Computed values

With r2SCAN+U, we obtain for Co3Na5F12 (space group P-62m, #189) a calculated full band gap of the gapped spin channel of 5.75 eV.
Calculations on Mn2LiI6 (space group P-31m, #162) with r2SCAN+U+rVV10 yield a calculated full band gap of the gapped spin channel of 3.27 eV.
Calculations on UMnRbSe3 (space group Cmcm, #63) with r2SCAN+rVV10 yield a calculated full band gap of the gapped spin channel of 2.41 eV.
With r2SCAN+rVV10, we obtain for Cs2CuRuCl6 (space group P-3m1) a calculated full band gap of the gapped spin channel of 1.66 eV.
With DFT-r2SCAN, we obtain for CmCuZnAs2 (space group P3m1, #156) a calculated full band gap of the gapped spin channel of 0.99 eV.
With DFT-r2SCAN, we obtain for Co2Mn2V2GeSi (space group P-4m2, #115) a calculated full band gap of the gapped spin channel of 0.75 eV.
Calculations on RuMg2La4Sr2O12 (space group P4/nmm, #129) with DFT-r2SCAN yield a calculated full band gap of the gapped spin channel of 0.28 eV.
Calculations on NaBaFeCmO6 (space group F-43m) with r2SCAN+U yield a calculated full band gap of the gapped spin channel of 2.39 eV.